{"formula": "monoclinic FeMoO4", "sg": "P2/c, No. 13", "xc": "r2SCAN+U shifted to the HSE06 gap", "calculated onset above band gap [eV]": 0.24, "onset of direct absorption at 10 per μm [eV]": 2.98, "direct absorption at 589 nm [per μm]": 7.1, "efficiency of an ideal solar cell 0.5 μm thick by direct absorption [%]": 24.2}